KTlMoO4 (C2/m), gap: G0W0; the Bethe-Salpeter equation (on r2SCAN's bands, from G0W0's gap); theoretical first bright exciton energy (based on the G0W0 gap) 4.80 eV